First-principles data

monoclinic HfO2 (No. 14), Sn_Hf–V_Hf by DFT-HSE06 (remark: the host may rearrange around Sn_Hf–v_Hf(-1); Sn_Hf–v_Hf can rearrange into a lower defect) → magnetic moment (q = -1) 1 μB